{"formula": "CrSi2", "sg": "P6_422", "xc": "DFT-PBE", "unit cell volume [Å³]": 106.9, "number of formula units Z": 3}